DFT results

Calculations on AgScTe2 (space group P-42_1m) with GGA-PBEsol yield a conventional cell volume of 203.1 Å³ and a number of formula units Z of 2.